DFT results

iron cobalt silicide (FeCoSi2) [P21, #4] by PBEsol => unit cell volume 86.31 Å³, number of formula units Z 2, volume per atom 10.79 Å³
In5N2As3 [R3m, #160] by PBEsol => unit cell volume (hexagonal axes, 30 atoms) 678.9 Å³, volume per atom 22.63 Å³
MgHfCuZn [Imm2] by HSE06 => unit cell volume 133.6 Å³, number of atoms in the cell 8
ScOBr [Pmmn, #59] by r²SCAN+D3(BJ) => unit cell volume 121.0 Å³, number of formula units Z 2
cesium tin mercury chloride (Cs2SnHgCl6) [R-3, #148] by PET-OMAD-S (machine-learned potential) => unit cell volume (hexagonal axes) 928.6 Å³, number of formula units Z 3, volume per atom 30.95 Å³
CsCl-type PdIn by SevenNet-0 (machine-learned potential) => unit cell volume (2 atoms) 36.22 Å³, volume per atom 18.11 Å³
AcAt3 [P63/m, #176] by r²SCAN+rVV10 => unit cell volume (8 atoms) 361.8 Å³
MgGeN2 [R-3m, #166] by PBEsol => unit cell volume (hexagonal axes) 113.7 Å³, number of formula units Z 3, volume per atom 9.472 Å³
LaSi2NbO8 [I-4, #82] by PET-OMat-S+D3(BJ) (machine-learned potential) => unit cell volume (24 atoms) 258.9 Å³, volume per atom 10.79 Å³
KPSSe2 [Immm, #71] by r2SCAN => unit cell volume 583.8 Å³, number of formula units Z 4, volume per atom 29.19 Å³
Ag2RuCO2F6 [P-1] by r2SCAN => unit cell volume 196.6 Å³, number of atoms in the cell 12, volume per atom 16.38 Å³
strontium zirconium titanium oxide (Sr2ZrTiO6) [P4mm, #99] by rigid-ion Morse (force field) (remark: doubtful) => unit cell volume 133.1 Å³, number of atoms in the cell 10
CrO2Cl2 [P21, #4] by r²SCAN+D3(BJ) => unit cell volume 205.7 Å³, number of formula units Z 2
tin molybdenum sulfide (SnMoS4) [P-6m2, #187] by vdW-DF2 => unit cell volume (Z = 1) 135.7 Å³, volume per atom 22.61 Å³
Tl3Sc2InSe6 [C2/m] by r²SCAN+rVV10 => unit cell volume (24 atoms) 627.1 Å³
Ni5Pb [R32] by HSE06 (remark: doubtful) => unit cell volume (hexagonal axes) 238.0 Å³, number of atoms in the cell 18